formula & space group & functional & states at the Fermi level per eV per atom of its element (Ti 3d) & states at the Fermi level per eV per atom of its element (Ta 5d) & states at the Fermi level per eV per atom of its element (Nb 4d) \\
\hline
orthorhombic TiTa$_3$Nb$_2$ & Cmmm & r2SCAN & 1.39 & 1.04 & 1.11 \\